Simulation summary

## orthorhombic Ga2Te3 [Imm2, no. 44]
PET-OMAD-S (machine-learned potential) results
lowest optical phonon frequency at Γ (imaginary shown as negative): 32.37 cm⁻¹
mean coefficient of linear thermal expansion at room temperature: 6.782 ppm/K
overall Grueneisen parameter (T = 300 K): 0.405
isobaric heat capacity C_p at room temperature: 120.65 J/(mol K)
standard entropy at 298.15 K: 217.70 J/(mol K)
lab value: Ga2Te3 (F-43m): linear thermal expansion coefficient 8.3 10⁻⁶/K (300 K), heat capacity 129.58 J/(mol K) (298 K); Ga2Te3 (cubic, F-43m): standard entropy 213.4 J/(mol K) (298 K)

## tetragonal ordered BaIn2Ga0.5Al1.5 [P-4m2, no. 115]
DFT (r2SCAN) results
hull distance: 37 meV atom⁻¹
cohesive energy: 3.13 eV atom⁻¹
total DOS at the Fermi energy: 0.25 per eV per atom
γ_band: 2.95 mJ/(mol K²)
crystal density: 5.51 g cm⁻³